With r²SCAN+rVV10 and r²SCAN, we obtain for GaSr$_3$Na$_3$P$_4$ (space group P6$_3$mc, hexagonal) a centre wavenumber of the strongest Raman band of 136 cm^-1, a Raman peak area percent (strongest line) of 29, a Raman scattering efficiency of the most intense mode of 1000 ×10⁻⁹ per cm per sr, a total Raman scattering efficiency of 3500 ×10⁻⁹ per cm per sr and an average high-frequency dielectric constant ε$_∞$ of 6.64.
With r²SCAN+U, we obtain for Mn$_3$LaRa$_4$O$_{12}$ (space group R$\bar{3}$m, rhombohedral) a ΔE$_f$ of -2.60 eV/atom.
Calculations on Rh$_{12}$La$_2$Si$_7$ (space group P$\bar{6}$, hexagonal) with r2SCAN yield a N(E$_F$) of 0.33 per eV per atom.
With optB88-vdW, we obtain for LiPbBr3 (space group P21/m) an orientationally averaged effective hole mass (harmonic average) of 2.048 m₀.
Calculations on CeLiF$_5$ (space group I4$_1$/a, tetragonal) with HSE06 yield a calculated E$_g$ (direct) of 4.52 eV and a calculated SOC-corrected band gap of 4.32 eV.
Calculations on Bi$_2$TeSCl$_2$ (space group P3m1, trigonal) with r²SCAN+rVV10 yield an energy above the convex hull of 39 meV per atom, an E$_{coh}$ of 2.95 eV/atom, a volumetric mass density of 5.89 g/cm^3 and a formation enthalpy with spin-orbit coupling of -0.639 eV/atom.
Calculations on the (010) face of Li$_2$FrAs (space group Pmmn, orthorhombic) (17.6 Å thick film) with PET-MAD-S 1.6 (machine-learned potential) yield a surface energy γ of 0.39 J m⁻².
With r²SCAN shifted to the HSE06 gap+SOC, we obtain for PbCa$_3$Se$_4$ (space group Cmmm, orthorhombic) a calculated absorption onset relative to the band gap of 0.03 eV, a direct-transition absorption onset at α = 10 × 10⁴ cm⁻¹ of 3.13 eV, an α$_{dir}$(589 nm) of 0.00 per μm and an ideal solar cell efficiency η (thickness L = 0.5 μm, direct absorption) of 10.7 %.
With r2SCAN, we obtain for InAgMg$_2$ (space group P4/mmm, tetragonal) an average Bader volume of Mg of 6.9 Å^3, an average Bader volume of Ag of 32.3 Å^3 and an average Bader volume of In of 35.3 Å^3.
With r²SCAN+U and HSE06, we obtain for NiMgBaF$_6$ (space group P$\bar{3}$1c, trigonal) a high-frequency dielectric constant of 2.08, a lattice contribution to the static dielectric constant of 4.77, a refr. index of 1.44, a linear birefringence of 0.003, an optical reflectivity at photon energies below E$_g$ of 0.033 and an electronic dipole polarizability of 8.54 Å³ per formula unit.
With r²SCAN+U, we obtain for GaInNiO$_4$ (space group Imma, orthorhombic) a second-order elastic constant C$_{44}$ of 90.1 GPa, a second-order elastic constant C$_{55}$ of 83.4 GPa and a second-order elastic constant C$_{66}$ of 65.5 GPa.
Calculations on C$_{10}$H$_{19}$Cl$_2$N$_5$O$_2$ (space group P$\bar{1}$, triclinic) with r²SCAN+rVV10 yield a C 2p orbital occupancy per atom of 2.7, a centroid of the occupied C 2p PDOS (E$_{VBM}$ = 0) of -5.11 eV, a H 1s orbital occupancy per atom of 0.6, a centroid of the occupied H 1s PDOS (E$_{VBM}$ = 0) of -5.87 eV, an O 2p orbital occupancy per atom of 4.7 and a centroid of the occupied O 2p PDOS (E$_{VBM}$ = 0) of -2.66 eV.
Calculations on BaCaSe$_2$O$_8$ (space group R$\bar{3}$, rhombohedral) (for T = 300 K) with r2SCAN yield a heat-carrier mean free path (median) of 6.8 nm, a median v$_g$ of heat-carrying phonons of 2.2 km s⁻¹ and a median τ$_{ph}$ (heat carriers) of 2.9 ps.
With r²SCAN+rVV10, we obtain for a-Ga$_{20}$Zn$_{12.3}$In$_{10.2}$O$_{57.5}$ (remark: a learned potential made the glass) a gravimetric density of 5.739 g/cm^3, a modulus of elasticity of 101 GPa, an average cation coordination number of 4.71, an average nearest-neighbor bond length of 1.990 Å and a per-atom formation energy of -1.83 eV/atom.
Calculations on MnGa2I6Cl2 (space group C2/m) with r²SCAN+U+rVV10 yield a calculated E$_g$ (direct) of 2.64 eV and a calculated SOC-corrected band gap of 2.40 eV.
With r2SCAN, we obtain for HfK$_5$O$_3$N (space group P$\bar{1}$, triclinic) a volumetric mass density of 2.73 g/cm^3, a formation energy ΔE$_{cp}$ relative to the most competing phases of 39 meV per atom and an E$_{coh}$ of 4.03 eV/atom.